formula & symmetry & method & result \\
\hline
F5HgZn & C2/c, No. 15 & r2SCAN & plasma frequency 2.06 eV; √⟨v_F²⟩ 2.57 ×10⁵ m/s; resistivity–mean free path product (ρλ) 32.5 ×10⁻¹⁶ Ω m²; smallest principal plasma frequency 1.05 eV; maximum plasma frequency 3.17 eV; resistivity scaling figure of merit ρλ for the best axis 15.0 ×10⁻¹⁶ Ω m² \\
Co6Ge2Zr3 & Im-3m, No. 229 & r2SCAN & plasma frequency 2.07 eV; √⟨v_F²⟩ 1.73 ×10⁵ m/s; resistivity–mean free path product (ρλ) 25.3 ×10⁻¹⁶ Ω m²; charge-current spin polarization P_j 27 % \\
B4Mn2Mo3Ti & Amm2, No. 38 & r2SCAN & plasma frequency 2.06 eV; √⟨v_F²⟩ 2.12 ×10⁵ m/s; resistivity–mean free path product (ρλ) 28.3 ×10⁻¹⁶ Ω m²; smallest principal plasma frequency 1.95 eV; maximum plasma frequency 2.15 eV; resistivity scaling figure of merit ρλ for the best axis 27.4 ×10⁻¹⁶ Ω m² \\
AgCu2La & R-3m, No. 166 & r2SCAN & plasma frequency 4.50 eV; √⟨v_F²⟩ 4.81 ×10⁵ m/s; resistivity–mean free path product (ρλ) 13.1 ×10⁻¹⁶ Ω m²; smallest principal plasma frequency 2.97 eV; maximum plasma frequency 5.09 eV; resistivity scaling figure of merit ρλ for the best axis 10.6 ×10⁻¹⁶ Ω m² \\
Ga3MgY2Zn4 & P-4m2, No. 115 & r2SCAN & plasma frequency 4.70 eV; √⟨v_F²⟩ 7.13 ×10⁵ m/s; resistivity–mean free path product (ρλ) 17.5 ×10⁻¹⁶ Ω m²; smallest principal plasma frequency 4.07 eV; maximum plasma frequency 4.98 eV; resistivity scaling figure of merit ρλ for the best axis 15.9 ×10⁻¹⁶ Ω m² \\
Te4Y3 & Pbam, No. 55 & r2SCAN+rVV10 & plasma frequency 2.19 eV; √⟨v_F²⟩ 4.92 ×10⁵ m/s; resistivity–mean free path product (ρλ) 51.7 ×10⁻¹⁶ Ω m²; smallest principal plasma frequency 1.67 eV; maximum plasma frequency 2.97 eV; resistivity scaling figure of merit ρλ for the best axis 28.2 ×10⁻¹⁶ Ω m² \\
La6NP2 & P2_1/c, No. 14 & r2SCAN+rVV10 & plasma frequency 1.50 eV; √⟨v_F²⟩ 1.82 ×10⁵ m/s; resistivity–mean free path product (ρλ) 42.9 ×10⁻¹⁶ Ω m²; smallest principal plasma frequency 1.35 eV; maximum plasma frequency 1.62 eV; resistivity scaling figure of merit ρλ for the best axis 38.7 ×10⁻¹⁶ Ω m² \\
BaNi5P3 & Cmcm, No. 63 & r2SCAN & plasma frequency 2.59 eV; √⟨v_F²⟩ 2.56 ×10⁵ m/s; resistivity–mean free path product (ρλ) 20.7 ×10⁻¹⁶ Ω m²; smallest principal plasma frequency 2.02 eV; maximum plasma frequency 3.19 eV; resistivity scaling figure of merit ρλ for the best axis 14.5 ×10⁻¹⁶ Ω m² \\
ordered YbIn1.5Ga0.5 & P3m1, No. 156 & r2SCAN & plasma frequency 2.39 eV; √⟨v_F²⟩ 4.39 ×10⁵ m/s; resistivity–mean free path product (ρλ) 40.1 ×10⁻¹⁶ Ω m²; smallest principal plasma frequency 1.64 eV; maximum plasma frequency 2.68 eV; resistivity scaling figure of merit ρλ for the best axis 32.9 ×10⁻¹⁶ Ω m² \\
V3Zn4 & P2_1/m, No. 11 & r2SCAN & plasma frequency 2.55 eV; √⟨v_F²⟩ 2.90 ×10⁵ m/s; resistivity–mean free path product (ρλ) 23.6 ×10⁻¹⁶ Ω m²; smallest principal plasma frequency 2.02 eV; maximum plasma frequency 3.08 eV; resistivity scaling figure of merit ρλ for the best axis 16.2 ×10⁻¹⁶ Ω m² \\
FeTe2 & C2/m & r2SCAN & plasma frequency 2.07 eV; √⟨v_F²⟩ 2.91 ×10⁵ m/s; resistivity–mean free path product (ρλ) 35.7 ×10⁻¹⁶ Ω m²; smallest principal plasma frequency 1.30 eV; maximum plasma frequency 2.59 eV; resistivity scaling figure of merit ρλ for the best axis 23.5 ×10⁻¹⁶ Ω m² \\
BBa2InPd6 & R-3m, No. 166 & r2SCAN & plasma frequency 3.15 eV; √⟨v_F²⟩ 4.40 ×10⁵ m/s; resistivity–mean free path product (ρλ) 23.4 ×10⁻¹⁶ Ω m²; smallest principal plasma frequency 2.92 eV; maximum plasma frequency 3.26 eV; resistivity scaling figure of merit ρλ for the best axis 22.9 ×10⁻¹⁶ Ω m² \\